Calculated properties

* Ag6Au5Zn (space group C2/m): DFT-r2SCAN interband ε2 (3 eV) 4.5, interband ε2 (5 eV) 4.2
* LaY2Cu2Al7 (space group R-3m), (0001) surface, terminated by LaCu2 over 3 Al: DFT-r2SCAN work function 3.36 eV
* LaCoRuB2 (space group I-4m2): DFT-r2SCAN absorption of a small sphere in water (400 to 700 nm) 15 μm²/μm³, absorption of a small sphere in water (700 to 1350 nm) 6.2 μm²/μm³
* lead borophosphate (PbBPO5) (space group P3_121), (10-10) in-plane biaxial strain of +1.2%: DFT-HSE06 computed band gap 6.00 eV
* CaAg4 (space group I4/m): DFT-r2SCAN mean Bader charge (Ca) 1.37 e, mean Bader charge (Ag) -0.34 e
* Fm-3m LaTe(100) on an I-43d Bi4Ge3O12(100) substrate: r2SCAN+rVV10 shortest distance across 2.31 Å, interface dipole -1.33 eV
* amorphous ZrTaHfSiOx (Zr:Ta:Hf:Si = 43:37:13:7): r2SCAN+rVV10 (remark: a learned potential made the glass) mean Born charge (Hf) 5.16 e, mean Born charge (O) -2.47 e, mean Born charge (Si) 3.67 e, mean Born charge (Ta) 5.85 e, mean Born charge (Zr) 5.28 e
* SrCaBi (space group P4/nmm): r2SCAN+rVV10 states at Fermi level with spin-orbit coupling 0.13 per eV per atom